Calculated properties

With r2SCAN+rVV10, we obtain for Ba₂AuBi in Fm-3m a volume of the unit cell (16 atoms) of 567.4 Å³. Calculations on CoNi₂Sn₂S₂ in C2/m with SevenNet-l3i5 (machine-learned potential) yield a volume of the unit cell of 230.3 Å³ and a number of atoms in the cell of 14. With DFT (r2SCAN), we obtain for Ba8Ni2Au in C2/m a volume of the unit cell of 1069 Å³ and a number of atoms in the cell of 22. Calculations on La2PbSnO6 in R3 with DFT (PBEsol) yield a volume of the unit cell (hexagonal axes) of 480.7 Å³ and a number of formula units Z of 3. Calculations on CaLa₂RhS₂O₄ in P-1 with DFT (PBEsol) yield a volume of the unit cell of 165.1 Å³ and a number of atoms in the cell of 10. Calculations on InGa₂AlP₄ in Amm2 with DFT (LDA) yield a volume of the unit cell of 336.1 Å³, a number of formula units Z of 2 and a volume per atom of 21.01 Å³. Calculations on muriate of potash (KCl) with DFT (PBE) yield a volume of the unit cell (Z = 4) of 259.8 Å³. With EAM (force field), we obtain for Zr₃FeCu in C2/m (remark: doubtful: it relaxed to a cell whose proportions differ from the given one's by over 8%) a volume of the unit cell (Z = 4) of 353.7 Å³. With HISS, we obtain for AlVPd₂ in P4/mmm a volume of the unit cell of 55.92 Å³ and a number of formula units Z of 1. Calculations on zinc-blende magnesium monosulfide with DFT (PBE) yield a volume of the unit cell (8 atoms) of 184.5 Å³. With hybrid DFT (HSE06), we obtain for Ge₂W₂Mo₃N₄Te₆S₂ in P3 a volume of the unit cell of 828.0 Å³ and a number of formula units Z of 2. Calculations on Tl5Lu3Y2O10 in C2/m with HSE06+D3 yield a volume of the unit cell (Z = 2) of 654.0 Å³ and a volume per atom of 16.35 Å³. Calculations on VTiC₂ in P-6m2 with DFT (PBE) yield a volume of the unit cell of 45.19 Å³ and a number of atoms in the cell of 4. With hybrid DFT (HSE06), we obtain for Sc₂Zr₂Fe₂SiGe₃ in Cm a volume of the unit cell of 328.9 Å³, a number of atoms in the cell of 20 and a volume per atom of 16.45 Å³. With PBE+D3(BJ), we obtain for As₂Sb₂Se₃Te₃ in Cm a volume of the unit cell (20 atoms) of 533.7 Å³ and a volume per atom of 26.69 Å³. With DFT (PBE), we obtain for rutile hafnium dioxide a volume of the unit cell of 76.46 Å³ and a number of atoms in the cell of 6. With DFT (PBE), we obtain for ScAlN2 in P3m1 a volume of the unit cell of 201.2 Å³ and a number of formula units Z of 4. With DFT (r2SCAN), we obtain for Cd2LaInSi in I4mm (remark: doubtful) a volume of the unit cell (10 atoms) of 239.2 Å³. With DFT (PBEsol), we obtain for BaLa₂Hg₃ in P4/mmm a volume of the unit cell of 181.1 Å³ and a number of formula units Z of 1. Calculations on InAsSe in P-1 with r2SCAN+rVV10 yield a volume of the unit cell of 658.6 Å³ and a number of formula units Z of 8. With HSE06+D3, we obtain for PbBrI in R-3m a volume of the unit cell (hexagonal axes, Z = 6) of 730.2 Å³ and a volume per atom of 40.57 Å³. With DFT (PBEsol), we obtain for Zn2SSe in P-4m2 a volume of the unit cell (4 atoms) of 82.83 Å³. Calculations on Re in P63/mmc with DFT (PBE) yield a volume of the unit cell (4 atoms) of 59.72 Å³ and a volume per atom of 14.93 Å³. Calculations on Na₂Cd₃O₄ in Cm with hybrid DFT (HSE06) yield a volume of the unit cell of 286.9 Å³ and a number of atoms in the cell of 18.